Q: What does DFT (LDA) give for Te4Ti5 in I4/m (remark: doubtful: it includes the strain energy of another functional's geometry)?
A: The enthalpy of formation is -0.3 eV per atom.

Q: What does DFT-r2SCAN give for FeIr9Ru2 in P4/mmm?
A: The enthalpy of formation is -0.1 eV per atom.

Q: What does r2SCAN+rVV10 give for Ba3Ti2O3S4 in P63 (remark: doubtful: it includes the strain energy of another functional's geometry)?
A: The enthalpy of formation is -2.7 eV per atom.

Q: What does DFT-r2SCAN give for Ge3MnMoNbZr3 in Immm?
A: The enthalpy of formation is -0.7 eV per atom.